{"formula": "lanthanum formate", "sg": "R3m", "xc": "DFT-r2SCAN", "average phonon frequency of the La atoms [cm-1]": 135, "average phonon frequency of the H atoms [cm-1]": 1651, "average phonon frequency of the C atoms [cm-1]": 906, "average phonon frequency of the O atoms [cm-1]": 468}
{"formula": "Sc3CoIr2Sn3", "sg": "P-62m", "xc": "DFT-r2SCAN", "mean atomic volume [A^3/atom]": 18}
{"formula": "CsYHgF6", "sg": "P312", "xc": "DFT-r2SCAN", "static k value": 7}
{"formula": "CaMg2ZnF8", "sg": "Cmmm", "case": "holes", "xc": "HSE06 + spin-orbit coupling", "maximum power factor divided by relaxation time at 300 K [×10¹⁰ W/(m K² s)]": 39, "maximum power factor divided by relaxation time at 600 K [×10¹⁰ W/(m K² s)]": 45, "maximum power factor divided by relaxation time at 900 K [×10¹⁰ W/(m K² s)]": 44}
{"formula": "cesium tetrachloroaurate", "sg": "C2/c", "case": "electron carriers", "xc": "HSE06 + spin-orbit coupling", "Seebeck coefficient at 600 K and a carrier concentration of 1e+18 cm⁻³ [μV/K]": -736, "Seebeck coefficient at 600 K and a carrier concentration of 1e+19 cm⁻³ [μV/K]": -537, "Seebeck coefficient at 600 K and a carrier concentration of 1e+20 cm⁻³ [μV/K]": -338, "Seebeck coefficient at 600 K and a carrier concentration of 1e+21 cm⁻³ [μV/K]": -136}
{"formula": "non-crystalline Si-Y-O-N (cation ratio Si:Y = 77:23, N/(N+O) = 0.17)", "xc": "r2SCAN+rVV10", "remark": "a learned potential made the glass", "isochoric specific heat capacity from harmonic phonons at 500 K [J/(g K)]": 0.794, "isochoric specific heat capacity from harmonic phonons at 600 K [J/(g K)]": 0.841}
{"formula": "C6H4CuN6O4", "sg": "C2/m", "xc": "r2SCAN+rVV10", "magnetization M [μB per atom]": 0.0}
{"formula": "KAg2PuCl6", "sg": "R-3", "xc": "r2SCAN+rVV10", "formation energy from the elements [eV/atom]": -1.7}
{"formula": "RbGa2Bi2", "sg": "I4/mmm", "xc": "r2SCAN+rVV10", "principal EFG component Vzz at the Rb site [×10²¹ V/m²]": -0.51, "EFG asymmetry parameter η at the Rb site": 0.00, "modulus of the rubidium nuclear quadrupole coupling e²Qq/h [MHz]": 1.63, "highest nuclear quadrupole resonance frequency of rubidium [MHz]": 0.817, "principal EFG component Vzz at the Ga site [×10²¹ V/m²]": -2.05, "EFG asymmetry parameter η at the Ga site": 0.00}
{"formula": "iron(III) phosphite", "sg": "P63/m", "xc": "r2SCAN+U", "linear strain along a (%) per 1% increase in volume": 0.46, "percent change in lattice parameter c per 1% change in volume": 0.08}
{"formula": "hexagonal boron nitride", "case": "Be_B–Mg_B center", "xc": "DFT-HSE06", "remark": "Be_B–Mg_B(-1) has rearranged away from the named sites", "spin magnetic moment in the -1 charge state [μB]": 1}
{"formula": "KVWO6", "sg": "P212121", "xc": "DFT-r2SCAN", "calculated band gap Eg [eV]": 2.7}
{"formula": "ZrTi2PtN", "sg": "P4/mmm", "xc": "DFT-r2SCAN", "2p-projected electron count per N site in the occupied bands": 4.1, "mean energy of the filled nitrogen 2p states measured from the Fermi level [eV]": -5.40}
{"formula": "HgCd3", "sg": "P63/mmc", "xc": "DFT-r2SCAN", "magnetization M [μB per atom]": 0.0}
{"formula": "HfSi3 on amorphous Al2O3", "xc": "r2SCAN with HSE06 band edges", "remark": "a learned potential made the glass; doubtful", "p-type Schottky barrier [eV]": 4.35}
{"formula": "Fm-3m Ag(111) grown on P2/c ScNbO4(010)", "xc": "r2SCAN+rVV10", "remark": "this method failed a lab check: work of separation", "interface separation energy [J/m^2]": 0.686}
{"formula": "Bi2Cu2ScO4Te2", "sg": "I4/mmm", "xc": "r2SCAN+rVV10", "6s-projected electron count per Bi site in the occupied bands": 1.7, "mean energy of the filled bismuth 6s states measured from the Fermi level [eV]": -10.05, "6p-projected electron count per Bi site in the occupied bands": 1.5, "mean energy of the filled bismuth 6p states measured from the Fermi level [eV]": -5.17, "3d-projected electron count per Cu site in the occupied bands": 9.8, "mean energy of the filled copper 3d states measured from the Fermi level [eV]": -2.99}
{"formula": "TaNi2Rh", "sg": "P4/mmm", "xc": "DFT-r2SCAN", "remark": "metallic, and in good metals electrons carry most of the heat", "carrier thermal conductivity at 300 K according to the Wiedemann–Franz law [W/m·K]": 68, "Pugh's ductility index (B/G)": 2.05, "longitudinal acoustic velocity [km/s]": 5.70, "transverse sound velocity [km/s]": 3.10, "mean acoustic wave velocity [km/s]": 3.46, "Debye temperature (ΘD) [K]": 439, "minimum lattice contribution to the thermal conductivity [W/m·K]": 1.2}
{"formula": "spinel zinc ferrite", "sg": "Fd-3m", "xc": "LAK", "remark": "in its own antiferromagnetic order", "magnetization M [μB per atom]": 0.0}
{"formula": "Sr2CuPdAl6", "sg": "Amm2", "xc": "PET-MAD-S 1.6 (machine-learned potential)", "polycrystalline shear wave velocity [km/s]": 2.899, "θD from elastic constants [K]": 350.4}
{"formula": "edgarbaileyite (Hg6Si2O7)", "experiment": "density 9.11 g/cm³ (edgarbaileyite, calculated from cell data, X-ray cell)", "xc": "DFT-r2SCAN", "formation energy relative to the convex hull [meV atom⁻¹]": 0.0, "cohesive energy (E_coh) [eV/atom]": 3.54, "D_calc [g/cm3]": 8.90, "formation energy with SOC [eV/atom]": -1.408}
{"formula": "Ag0.733Cu0.267AlO2", "sg": "R-3m", "case": "disordered solid solution", "xc": "DFT-HSE06", "calculated band-gap energy (incl. SOC) [eV]": 2.86}
{"formula": "K5CuSb2", "sg": "R-3m", "xc": "r2SCAN + spin-orbit coupling", "remark": "The undoped crystal's own electrons and holes change the coefficient by 10 μV/K or more up to 10¹⁸ per cm³ at 900 K, and the second set's often at heavier doping and lower temperature too. Those values hang on the gap, and on giving electrons and holes the same relaxation time. r2SCAN usually makes a gap too narrow. HSE06 gives these bands a gap of 1.34 eV", "Seebeck coefficient at zero doping and T = 900 K [μV/K]": -680}
{"formula": "Si6H18F2N2Pd", "sg": "C2/m", "xc": "DFT-HSE06", "remark": "doubtful: the step to a band edge, which was taken from another method's bands, may not hold here", "calculated band gap Eg [eV]": 4.2}